ZrVFe (Amm2)
functional: r²SCAN
volume of the unit cell (24 atoms): 377.5 Å³
volume per atom: 15.73 Å³

Sn$_5$STe$_4$ (R$\bar{3}$m)
functional: GGA-PBEsol
unit cell volume (hexagonal axes): 882.7 Å³
number of formula units Z: 3

BVC2 (P63mc)
functional: GGA-PBEsol
unit cell volume: 70.26 Å³
number of formula units Z: 2
volume per atom: 8.782 Å³

BeNiHfS4 (Pnma)
functional: r²SCAN+rVV10
cell volume V: 496.7 Å³
number of formula units Z: 4
volume per atom: 17.74 Å³

ScGa$_2$ (P6/mmm)
functional: OFR2
unit cell volume: 51.46 Å³
number of atoms in the cell: 3

Sc$_3$GaS (Pnma)
functional: r²SCAN
cell volume (20 atoms): 397.4 Å³

Al$_6$As$_5$Sb (Pm)
functional: GGA-PBEsol
unit cell volume: 287.0 Å³
number of formula units Z: 1

ZrSnSb (P4/nmm)
functional: r²SCAN
cell volume: 143.9 Å³
number of formula units Z: 2
volume per atom: 23.99 Å³

cubic AlP
functional: vdW-DF-cx
unit-cell volume: 167.3 Å³
number of formula units Z: 4

NbSeS (Pnma)
functional: r²SCAN+rVV10
unit cell volume (12 atoms): 253.4 Å³

MgCd2Zn5S8 (P3m1)
functional: GGA-PBEsol
unit cell volume: 334.8 Å³
number of atoms in the cell: 16
volume per atom: 20.92 Å³

LaTi$_2$Al$_{20}$ (Fd$\bar{3}$m)
functional: SCAN
cell volume V: 3139 Å³
number of formula units Z: 8

antiperovskite Ca$_3$GeN
functional: LAK
unit cell volume: 112.3 Å³
number of atoms in the cell: 5

Nb$_5$Al$_2$C$_3$ (R$\bar{3}$m)
functional: PET-OMAD-S (machine-learned potential)
unit-cell volume (hexagonal axes): 411.2 Å³
number of atoms in the cell: 30
volume per atom: 13.71 Å³

Ti$_6$Ga$_2$O (Fm$\bar{3}$m)
functional: r²SCAN
volume of the unit cell (36 atoms): 531.9 Å³

AlB$_2$N$_2$P (I$\bar{4}$m2)
functional: LDA
volume of the conventional unit cell: 109.5 Å³
number of formula units Z: 2
volume per atom: 9.123 Å³